Compound, Space group, Functional, Result
Ag3BO3-II, R-3c, DFT-r2SCAN, theoretical density 6.31 g/cc; E_hull (compound itself excluded from the hull) 6 meV/atom; cohesive energy per atom 4.35 eV atom⁻¹
NaLiIn₂Sn₂, P4̄m2, DFT-r2SCAN, heat of formation -0.27 eV atom⁻¹